First-principles data

Q: What does DFT-r2SCAN give for HfTi2NiIr2Al3 in Amm2?
A: The unit-cell volume is 275.4 Å³ and the number of atoms in the cell is 18.

Task: estimate the DFT-r2SCAN result for InAg2BO4 in #82.
Answer: volume of the unit cell 198.9 Å³ and number of formula units Z 2

Q: What does CAM-B3LYP give for ZnGePAs in #9?
A: The unit cell volume is 342.4 Å³ and the number of formula units Z is 4.

Task: estimate the r²SCANh result for WCd2MgO6 in #5.
Answer: unit cell volume 257.2 Å³ and number of atoms in the cell 20